Calculated properties

When monoclinic VCaOS<sub>2</sub> (space group C2/m, monoclinic) is calculated with r2SCAN+rVV10, the net moment per formula unit is 1.03 μB.
We ran r2SCAN+U on ramsdellite manganese dioxide and found that its net moment per formula unit is 0.00 μB.
When Eu2FeH6 (space group Fm-3m) is calculated with PBEsol+U, the net moment per formula unit is 14.00 μB.
When cubic Pd-Al compound PdAl<sub>2</sub> (space group Fm-3m, cubic) is calculated with r2SCAN, the net moment per formula unit is 0.00 μB.
When rhombohedral Y-Hf-Ti-Ru compound YHf<sub>3</sub>TiRu<sub>5</sub> (space group R3m, rhombohedral) is calculated with r2SCAN, the net moment per formula unit is 0.00 μB.
We ran r2SCAN on monoclinic lanthanum indium oxide (La<sub>4</sub>In<sub>2</sub>O<sub>9</sub>) (space group P2<sub>1</sub>/c, monoclinic) and found that its net moment per formula unit is 0.00 μB.
When monoclinic cadmium zinc chromium oxide (Cd<sub>3</sub>ZnCrO<sub>6</sub>) (space group Cc, monoclinic) is calculated with r2SCAN (remark: another spin order may be lower), the net moment per formula unit is 1.99 μB.
We ran HSE06 on hexagonal barium monoferrite (space group P6<sub>3</sub>22, hexagonal) and found that its net moment per formula unit is 0.00 μB.
We ran r2SCAN+rVV10 on tetragonal cesium yttrium nitride (CsY<sub>18</sub>N<sub>18</sub>) (space group P4/mmm, tetragonal) and found that its net moment per formula unit is 0.00 μB.
When rhombohedral nickel gold oxide (NiAu<sub>3</sub>O<sub>6</sub>) (space group R-3m, rhombohedral) is calculated with r2SCAN+U, the net moment per formula unit is 1.0 μB.
We ran r2SCAN+rVV10 on monoclinic trivanadium tetrasulfide (space group C2/m, monoclinic) and found that its net moment per formula unit is 0.00 μB.
We ran LDA on tetragonal strontium calcium ruthenium oxide (SrCaRu<sub>2</sub>O<sub>6</sub>) (space group I-42m, tetragonal) (remark: another spin order may be lower) and found that its net moment per formula unit is 2.45 μB.
When rhombohedral manganese tantalum oxide (Mn<sub>6</sub>TaO<sub>12</sub>) (space group R-3, rhombohedral) is calculated with r2SCAN+U, the net moment per formula unit is 23.00 μB.
When cubic yttrium orthoferrite (space group Pm-3m, cubic) is calculated with r2SCAN (remark: another spin order may be lower), the net moment per formula unit is 3.77 μB.
We ran r2SCAN0 on phenakite (beryllium silicate) and found that its net moment per formula unit is 0.00 μB.
When EuZnOSe (space group P63mc) is calculated with r2SCAN, the net moment per formula unit is 6.99 μB.